Computed values

hybrid DFT (HSE06) gives B₂PSb [Pmc2₁] a ΔHf of 0.01 eV/atom.

DFT (r2SCAN) predicts that Pd₃V [P6₃/mmc] has a ΔHf of -0.28 eV/atom.

DFT (PBEsol) predicts that SnHgSe [P3m1] has a ΔHf of -0.23 eV/atom.

DFT (r2SCAN) gives Pt3AuSb8 [R-3] a ΔHf of -0.40 eV/atom.

DFT (LDA) predicts that NbRb₂O₃F [I4mm] (remark: doubtful: it includes the strain energy of another functional's geometry) has a ΔHf of -2.87 eV/atom.

vdW-DF-cx predicts that In₄NP₃ [Cm] (remark: doubtful: it includes the strain energy of another functional's geometry) has a ΔHf of -0.09 eV/atom.

BEEF-vdW predicts that ZnPd₃Sc₄ [P4/mmm] has a ΔHf of -0.74 eV/atom.

r2SCAN+rVV10 gives GaCs₃Br₄ [Pmn2₁] a ΔHf of -1.62 eV/atom.

hybrid DFT (HSE06) gives HgCs₂SiSe₄ [I4̄2m] a ΔHf of -0.87 eV/atom.

r2SCAN+rVV10 predicts that Pu2HBr3 [C2/m] has a ΔHf of -1.48 eV/atom.

hybrid DFT (HSE06) predicts that CoTi₄Si [I422] (remark: doubtful: it includes the strain energy of another functional's geometry) has a ΔHf of -0.31 eV/atom.

PET-MAD-S 1.6+D3(BJ) (machine-learned potential) gives TiFr₂H₆ [P3̄m1] a ΔHf of -0.08 eV/atom.

r2SCAN+rVV10 predicts that C₁₇H₄₀N₈O₁₀ [C2] has a ΔHf of -0.49 eV/atom.

DFT (r2SCAN) gives Sr₈Si₁₁ [Imm2] a ΔHf of -0.46 eV/atom.

r2SCAN+rVV10 predicts that BaSb₂Te₄ [Pnma] has a ΔHf of -0.67 eV/atom.

DFT (r2SCAN) gives Li5BiSi2O8 [C2] a ΔHf of -2.38 eV/atom.

r2SCAN+U gives Ca3Mn2Ge3O12 [I41/a] a ΔHf of -2.50 eV/atom.

SevenNet-0+D3(BJ) (machine-learned potential) predicts that post-perovskite calcium stannate has a ΔHf of -2.41 eV/atom.

revTPSS gives α-manganese molybdate [C2/m] a ΔHf of -1.77 eV/atom. When MnMoO4 (C2/m) is measured, the formation enthalpy is -284.8 kcal/mol (298 K, solution calorimetry).

r2SCANh gives Ir₇Bi₈SiO₃₂ [P1] a ΔHf of -1.06 eV/atom.

r2SCAN+U+rVV10 predicts that Cu₃B₂O₆ [Cmmm] has a ΔHf of -1.63 eV/atom.

DFT (r2SCAN) predicts that BiSrNa₂F₈ [Pmmm] has a ΔHf of -2.96 eV/atom.

DFT (r2SCAN) predicts that Al₃ScBN₅ [Cm] has a ΔHf of -1.40 eV/atom.

r2SCAN+rVV10 predicts that Cd₂AsI [P3m1] has a ΔHf of -0.29 eV/atom.